DFT results

Within r²SCAN, CLi2N2 [#139] is found to have a unit cell volume of 115.6 Å³, a number of atoms in the cell of 10 and a volume per atom of 11.56 Å³. SrMoO3 [C2/m] was studied in r2SCAN+U, where its conventional cell volume (20 atoms) equals 256.6 Å³. LaRh2Cu4 intermetallic [#139] was studied in r²SCAN, where its unit cell volume (Z = 2) equals 212.8 Å³. CaCu4As2 (calcium copper arsenide) [#166] was studied in GGA-PBEsol, where its cell volume V (hexagonal axes, Z = 3) equals 324.5 Å³. Ag2WS4 [I-42m] was studied in r2SCAN+rVV10, where its unit cell volume (Z = 2) equals 335.4 Å³. BaScAuTe3 (barium scandium gold telluride) [#11] was studied in r²SCAN, where its unit cell volume equals 377.1 Å³, its number of atoms in the cell equals 12 and its volume per atom equals 31.42 Å³. YRuRhB2 (yttrium ruthenium rhodium boride) [#43] was studied in GGA-PBE, where its unit cell volume (Z = 8) equals 576.8 Å³. Within MACE-MPA-0 (machine-learned potential), Ge4Sn2STe5 [P3m1] is found to have a conventional cell volume of 346.6 Å³, a number of formula units Z of 1 and a volume per atom of 28.88 Å³. tetragonal BaTiO3 [P4mm] was studied in rev-vdW-DF2, where its unit-cell volume equals 65.28 Å³, its number of formula units Z equals 1 and its volume per atom equals 13.06 Å³. Within vdW-DF-C09, AuAg7InGa intermetallic [#6] is found to have a cell volume V (10 atoms) of 173.4 Å³. Within HSEsol, Mn4FeGa intermetallic [#12] (remark: doubtful) is found to have a unit cell volume (12 atoms) of 181.7 Å³. Cu2O [Pn-3m] was studied in GGA-PBEsol, where its cell volume (6 atoms) equals 75.39 Å³. Pd8Cd3Ga intermetallic [#1] was studied in PET-OMat-S (machine-learned potential), where its cell volume (Z = 1) equals 197.0 Å³ and its volume per atom equals 16.42 Å³. Within GGA-PBEsol, As4PY5 [#71] is found to have a volume of the conventional unit cell of 467.1 Å³ and a number of formula units Z of 2. Within GGA-PBEsol, CeIS [#61] is found to have a conventional cell volume of 694.1 Å³ and a number of formula units Z of 8. SrNiGe2 [R-3m] was studied in r²SCAN, where its unit cell volume (hexagonal axes) equals 242.5 Å³ and its number of atoms in the cell equals 12. Within GGA-PBEsol, ReMoO6 (rhenium molybdenum oxide) [#123] is found to have a cell volume of 107.8 Å³ and a number of atoms in the cell of 8. Within r²SCAN, NiBe3 intermetallic [#11] is found to have a volume of the unit cell of 66.56 Å³ and a number of formula units Z of 2. Zr2TiPt3GeSi2 [Imm2] was studied in PET-OMat-S (machine-learned potential), where its volume of the unit cell equals 336.6 Å³ and its number of atoms in the cell equals 18. Within r2SCAN+U, Li2NiFe3F12 (lithium nickel iron fluoride) [#150] is found to have a unit-cell volume of 578.3 Å³ and a number of formula units Z of 3. Within GGA-PBEsol, HfTiS2Se2 [C2] is found to have a volume of the unit cell of 329.2 Å³ and a number of atoms in the cell of 12. AlBeCuMgS4 [#4] was studied in r²SCAN, where its unit-cell volume equals 293.0 Å³ and its number of atoms in the cell equals 16. Within r²SCAN, CaZrF6 [P-1] is found to have a volume of the conventional unit cell (16 atoms) of 200.0 Å³. CuAuRe2O8 (copper gold rhenium oxide) [#82] was studied in GGA-PBEsol, where its unit cell volume (Z = 2) equals 313.5 Å³ and its volume per atom equals 13.06 Å³.